Computed values

Q: What does DFT-PBEsol give for V2Ta2CN [Imm2]?
A: The unit cell volume is 147.3 Å³ and the number of atoms in the cell is 12.

Task: estimate the MEAM (force field) result for PdV5 [Cmmm] (remark: doubtful: it relaxed to a cell whose proportions differ from the given one's by over 8%).
Answer: cell volume (12 atoms) 169.4 Å³ and volume per atom 14.12 Å³

Task: estimate the r²SCAN+D3(BJ) result for ZnSn2CuO4 [P4/nmm].
Answer: cell volume V (Z = 2) 228.3 Å³

Task: estimate the DFT-PBEsol result for GaCo2Ge2 [P-3m1].
Answer: volume of the unit cell (Z = 1) 66.80 Å³

Q: What does DFT (LDA) give for BaIrO3 [Pm-3m]?
A: The unit-cell volume is 62.15 Å³ and the number of atoms in the cell is 5.

Q: What does HSE06+D3 give for chalcopyrite MgSiAs2 [I-42d]?
A: The cell volume (16 atoms) is 359.0 Å³ and the volume per atom is 22.44 Å³.

Task: estimate the DFT-HSE06 result for MoThCs2O6 [Fm-3m].
Answer: volume of the unit cell 632.4 Å³ and number of atoms in the cell 40

Q: What does OFR2 give for KNa2P [R3m]?
A: The volume of the unit cell (hexagonal axes) is 350.7 Å³, the number of formula units Z is 3 and the volume per atom is 29.22 Å³.

Q: What does DFT (LDA) give for V6SbN2 [P312]?
A: The unit-cell volume (9 atoms) is 114.4 Å³ and the volume per atom is 12.71 Å³.

Q: What does PET-OMAD-S (machine-learned potential) give for Ga4MgSr [P-6m2]?
A: The volume of the unit cell is 123.7 Å³, the number of atoms in the cell is 6 and the volume per atom is 20.62 Å³.

Q: What does AM05 give for K2NiF4-type Rb2MgF4 [I4/mmm]?
A: The cell volume V (14 atoms) is 231.9 Å³.

Q: What does DFT-r2SCAN give for Ti2PaSi2C [P4/mmm]?
A: The unit cell volume is 94.14 Å³ and the number of atoms in the cell is 6.

Q: What does rSCAN give for WTa3 [P4/mmm]?
A: The unit-cell volume (4 atoms) is 69.37 Å³.

Q: What does DFT-HSE06 give for BiAg4Au5 [P3m1]?
A: The cell volume V (10 atoms) is 213.4 Å³.

Task: estimate the DFT-r2SCAN result for Co2AlSi [Fm-3m].
Answer: unit cell volume 172.8 Å³, number of atoms in the cell 16 and volume per atom 10.80 Å³

Q: What does DFT-HSE06 give for GaZnTi2 [I4/mmm]?
A: The unit cell volume is 123.3 Å³ and the number of formula units Z is 2.